Computed values

compound & space group & functional & remark & result \\
\hline
SrPTe$_3$ & P2$_1$/c & r2SCAN+rVV10 shifted to the HSE06 gap & - & calculated optical absorption onset relative to E$_g$ 0.14 eV; photon energy at which the direct absorption coefficient reaches 10 μm⁻¹ 2.21 eV; optical absorption coefficient for vertical transitions at a wavelength of 589 nm 6.7 per μm; theoretical maximum power conversion efficiency of a 0.5 μm thick solar cell from direct absorption 21.3 % \\
Sr2AlTiS5 & Cmc21 & r2SCAN shifted to the HSE06 gap & - & calculated optical absorption onset relative to E$_g$ 0.06 eV; optical absorption coefficient for vertical transitions at a wavelength of 589 nm 0.00 per μm; theoretical maximum power conversion efficiency of a 0.5 μm thick solar cell from direct absorption 9.0 % \\
AgCu3In4Te8 & P1 & r2SCAN+rVV10 shifted to the HSE06 gap & - & calculated optical absorption onset relative to E$_g$ 0.03 eV; photon energy at which the direct absorption coefficient reaches 10 μm⁻¹ 1.98 eV; optical absorption coefficient for vertical transitions at a wavelength of 589 nm 15 per μm; theoretical maximum power conversion efficiency of a 0.5 μm thick solar cell from direct absorption 30.0 % \\
LiMn(PO$_4$)$_2$ & P$\bar{1}$ & r2SCAN+U shifted to the HSE06 gap & - & calculated optical absorption onset relative to E$_g$ 0.11 eV; photon energy at which the direct absorption coefficient reaches 10 μm⁻¹ 2.43 eV; optical absorption coefficient for vertical transitions at a wavelength of 589 nm 0.00 per μm; theoretical maximum power conversion efficiency of a 0.5 μm thick solar cell from direct absorption 15.1 % \\
Tl3PmSe3 & P21/m & r2SCAN+rVV10 shifted to the HSE06 gap & 4f levels left out & calculated optical absorption onset relative to E$_g$ 0.56 eV; photon energy at which the direct absorption coefficient reaches 10 μm⁻¹ 2.61 eV; optical absorption coefficient for vertical transitions at a wavelength of 589 nm 1.8 per μm; theoretical maximum power conversion efficiency of a 0.5 μm thick solar cell from direct absorption 15.1 % \\
rubidium thulium plutonium sulfide Rb$_3$Tm$_2$PuS$_6$ & C2/m & r2SCAN+rVV10 shifted to the HSE06 gap & 4f levels left out & calculated optical absorption onset relative to E$_g$ 0.47 eV; photon energy at which the direct absorption coefficient reaches 10 μm⁻¹ 4.60 eV; optical absorption coefficient for vertical transitions at a wavelength of 589 nm 0.00 per μm; theoretical maximum power conversion efficiency of a 0.5 μm thick solar cell from direct absorption 3.2 % \\
magnesium titanium molybdenum oxide MgTiMoO$_6$ & P4$_2$nm & r2SCAN shifted to the HSE06 gap & - & calculated optical absorption onset relative to E$_g$ 0.50 eV; photon energy at which the direct absorption coefficient reaches 10 μm⁻¹ 3.18 eV; optical absorption coefficient for vertical transitions at a wavelength of 589 nm 0.00 per μm; theoretical maximum power conversion efficiency of a 0.5 μm thick solar cell from direct absorption 3.5 % \\
Cs$_6$SI$_2$Br$_2$ & C2/m & r2SCAN+rVV10 shifted to the HSE06 gap & - & calculated optical absorption onset relative to E$_g$ 0.08 eV; photon energy at which the direct absorption coefficient reaches 10 μm⁻¹ 4.33 eV; optical absorption coefficient for vertical transitions at a wavelength of 589 nm 0.00 per μm; theoretical maximum power conversion efficiency of a 0.5 μm thick solar cell from direct absorption 6.0 % \\
RbAgNiF6 & P312 & r2SCAN+U shifted to the HSE06 gap & - & calculated optical absorption onset relative to E$_g$ 0.43 eV; photon energy at which the direct absorption coefficient reaches 10 μm⁻¹ 2.53 eV; optical absorption coefficient for vertical transitions at a wavelength of 589 nm 0.00 per μm; theoretical maximum power conversion efficiency of a 0.5 μm thick solar cell from direct absorption 8.9 % \\
CuFeIBr3 & P1 & r2SCAN+U+rVV10 shifted to the HSE06 gap & - & calculated optical absorption onset relative to E$_g$ 0.02 eV; photon energy at which the direct absorption coefficient reaches 10 μm⁻¹ 2.09 eV; optical absorption coefficient for vertical transitions at a wavelength of 589 nm 12 per μm; theoretical maximum power conversion efficiency of a 0.5 μm thick solar cell from direct absorption 22.3 % \\
PI3 & P-31m & r2SCAN+rVV10 shifted to the HSE06 gap & - & calculated optical absorption onset relative to E$_g$ 0.06 eV; photon energy at which the direct absorption coefficient reaches 10 μm⁻¹ 2.37 eV; optical absorption coefficient for vertical transitions at a wavelength of 589 nm 0.00 per μm; theoretical maximum power conversion efficiency of a 0.5 μm thick solar cell from direct absorption 15.4 % \\
Tl$_3$BSe$_3$ & P2$_1$/m & r2SCAN shifted to the HSE06 gap + spin-orbit coupling & - & calculated optical absorption onset relative to E$_g$ 0.49 eV; photon energy at which the direct absorption coefficient reaches 10 μm⁻¹ 2.17 eV; optical absorption coefficient for vertical transitions at a wavelength of 589 nm 7.5 per μm; theoretical maximum power conversion efficiency of a 0.5 μm thick solar cell from direct absorption 20.7 % \\
palladium plutonium iodide PdPuI$_6$ & C2/m & r2SCAN+rVV10 shifted to the HSE06 gap & - & calculated optical absorption onset relative to E$_g$ 0.06 eV; photon energy at which the direct absorption coefficient reaches 10 μm⁻¹ 0.98 eV; optical absorption coefficient for vertical transitions at a wavelength of 589 nm 21 per μm; theoretical maximum power conversion efficiency of a 0.5 μm thick solar cell from direct absorption 24.2 % \\
strontium tin iodide SrSn$_3$I$_8$ & R$\bar{3}$m & r2SCAN+rVV10 shifted to the HSE06 gap & - & calculated optical absorption onset relative to E$_g$ 0.23 eV; photon energy at which the direct absorption coefficient reaches 10 μm⁻¹ 3.21 eV; optical absorption coefficient for vertical transitions at a wavelength of 589 nm 0.00 per μm; theoretical maximum power conversion efficiency of a 0.5 μm thick solar cell from direct absorption 5.9 % \\
Zr-Ti-Rh-Bi compound ZrTiRh$_2$Bi$_2$ & Pm & r2SCAN shifted to the HSE06 gap & - & calculated optical absorption onset relative to E$_g$ 0.43 eV; photon energy at which the direct absorption coefficient reaches 10 μm⁻¹ 1.86 eV; optical absorption coefficient for vertical transitions at a wavelength of 589 nm 24 per μm; theoretical maximum power conversion efficiency of a 0.5 μm thick solar cell from direct absorption 21.2 % \\
BiFe(AsO$_4$)$_2$ & I$\bar{4}$m2 & r2SCAN+U shifted to the HSE06 gap & - & calculated optical absorption onset relative to E$_g$ 0.26 eV; photon energy at which the direct absorption coefficient reaches 10 μm⁻¹ 3.35 eV; optical absorption coefficient for vertical transitions at a wavelength of 589 nm 2.4 per μm; theoretical maximum power conversion efficiency of a 0.5 μm thick solar cell from direct absorption 20.4 % \\